Simulation summary

Tl$_2$BeCl$_4$ in P2$_1$/m
functional: HSE06 with spin-orbit coupling where it matters, over all directions
CBM effective mass: 0.63 m_0